| compound | space group | theory | unscreened plasma energy of free electrons [eV] | least unscreened plasma energy over polarisations [eV] | sunlight absorbed by an opaque piece [%] | daylight through a 10 nm film [%] | mean interband ε2 from 800 to 2500 nm |
|---|---|---|---|---|---|---|---|
| Bi3Nd5 | P6_3/mcm, hexagonal | r2SCAN+rVV10 | 2.73 | 1.98 | 56 | 37 | 14 |